Computed values

At the r²SCAN level, T-TaGdO$_4$ shows a cell volume (24 atoms) of 306.4 Å³. According to r²SCAN, NbW2 (space group Cmme) has a unit cell volume of 198.1 Å³, a number of formula units Z of 4 and a volume per atom of 16.51 Å³. According to r²SCAN, cubic TiBaO$_3$ has a conventional cell volume of 63.72 Å³ and a number of formula units Z of 1. At the MACE-MPA-0+D3(BJ) (machine-learned potential) level, GeSi$_3$O$_8$ (space group C2, No. 5) shows a volume of the conventional unit cell of 342.0 Å³ and a number of atoms in the cell of 24. At the PBEsol level, InAu$_6$Ti (space group C2/m, No. 12) shows a unit cell volume of 277.5 Å³, a number of atoms in the cell of 16 and a volume per atom of 17.34 Å³. According to PBEsol, Rh$_6$ZrSc (space group P4/mmm, No. 123) has a unit-cell volume (8 atoms) of 117.6 Å³. At the PBEsol level, Cd4Hg2SSeTe4 (space group C222) shows a unit cell volume (Z = 2) of 758.6 Å³. At the r2SCAN+rVV10 level, HfSiSe (space group P4/nmm, No. 129) shows a unit cell volume (Z = 2) of 107.9 Å³ and a volume per atom of 17.98 Å³. According to r²SCAN, SnGaInZn (space group F$\bar{4}$3m, No. 216) has a volume of the unit cell of 351.0 Å³, a number of formula units Z of 4 and a volume per atom of 21.94 Å³. At the PBEsol level, PbSnLi$_8$O$_8$ (space group Amm2, No. 38) shows a volume of the unit cell of 385.4 Å³, a number of formula units Z of 2 and a volume per atom of 10.70 Å³. According to r2SCAN+rVV10, SiTeS (space group Cc, No. 9) has a unit cell volume of 334.3 Å³ and a number of formula units Z of 4. At the r²SCAN level, CdHgAsBr (space group I2$_1$2$_1$2$_1$, No. 24) shows a conventional cell volume (16 atoms) of 526.6 Å³. According to r²SCAN, NbIrSi (space group P21/m) has a volume of the unit cell of 267.3 Å³ and a number of formula units Z of 6. According to r²SCAN, Pt$_2$CoZr$_6$ (space group Amm2, No. 38) has a cell volume of 354.2 Å³ and a number of atoms in the cell of 18. According to r²SCAN, Al$_2$CoMn (space group I4/mmm, No. 139) has a volume of the conventional unit cell of 100.2 Å³ and a number of formula units Z of 2. According to PBEsol, BaGd2ZnO5 (space group Pnma) has a unit cell volume (Z = 4) of 502.9 Å³. According to r²SCAN, Pt$_8$NiMn$_2$ (space group C2/m, No. 12) has a unit cell volume of 324.7 Å³ and a number of formula units Z of 2. According to rev-vdW-DF2, MoWTe$_4$ (space group P$\bar{6}$m2, No. 187) has a cell volume (6 atoms) of 152.5 Å³. At the PET-OMat-S (machine-learned potential) level, SnCoIrMn (space group F$\bar{4}$3m, No. 216) shows a cell volume of 237.7 Å³ and a number of atoms in the cell of 16. At the r²SCAN level, MnFePtAl3 (space group I4/mmm) (remark: doubtful) shows a cell volume (24 atoms) of 325.3 Å³ and a volume per atom of 13.55 Å³. According to PET-MAD-S 1.6 (machine-learned potential), HfLaSbO$_6$ (space group P312, No. 149) has a conventional cell volume of 129.6 Å³, a number of formula units Z of 1 and a volume per atom of 14.39 Å³. According to PBE, Ti$_2$AlAgO$_6$ (space group P4/mmm, No. 123) has a cell volume V of 112.8 Å³ and a number of atoms in the cell of 10. According to PET-OMAD-S (machine-learned potential), Rh2CuGe (space group Fm-3m) has a unit cell volume of 205.8 Å³ and a number of atoms in the cell of 16. At the HSE06 level, VNa$_3$B$_6$O$_{13}$ (space group P2$_1$2$_1$2$_1$, No. 19) (remark: it relaxed far from the starting structure) shows a cell volume of 1002 Å³, a number of atoms in the cell of 92 and a volume per atom of 10.89 Å³. According to PBE0, AgLuPbF$_6$ (space group Imm2, No. 44) has a volume of the conventional unit cell of 274.9 Å³ and a number of atoms in the cell of 18. At the SevenNet-0 (machine-learned potential) level, VHfO$_4$ (space group Pc, No. 7) shows a unit-cell volume (Z = 2) of 132.1 Å³ and a volume per atom of 11.01 Å³. According to BLYP, Al$_2$GaIn$_2$P$_5$ (space group I$\bar{4}$m2, No. 119) has a volume of the unit cell of 480.2 Å³, a number of atoms in the cell of 20 and a volume per atom of 24.01 Å³. According to MACE-MPA-0 (machine-learned potential), GaAl$_3$Ag$_6$Sr$_2$ (space group P$\bar{6}$m2, No. 187) has a unit-cell volume of 258.0 Å³ and a number of atoms in the cell of 12. According to PET-MAD-S 1.6 (machine-learned potential), TiW$_4$Ta$_2$ (space group R$\bar{3}$m, No. 166) has a volume of the unit cell (hexagonal axes, Z = 3) of 347.0 Å³. According to MACE-MPA-0 (machine-learned potential), PtMgO$_2$ (space group R$\bar{3}$m, No. 166) has a cell volume (hexagonal axes, Z = 3) of 142.2 Å³. According to LDA, stishovite (SiO$_2$) has a unit cell volume (Z = 2) of 46.05 Å³. At the PBEsol level, ZnO (space group Pm$\bar{3}$m, No. 221) shows a unit cell volume of 18.50 Å³, a number of formula units Z of 1 and a volume per atom of 9.248 Å³.